DFT results

Calculations on intermetallic Hf₆ZnSn₂ in No. 189 with r2SCAN yield a hull distance of 0.0 meV per atom, an E_coh per atom of 5.46 eV per atom, a DOS at the Fermi level of 0.69 per eV per atom, a bare Sommerfeld coefficient of 14.76 mJ/(mol K²), a ρ_calc of 11.94 g/cm^3 and a SOC-corrected formation energy of -0.331 eV per atom.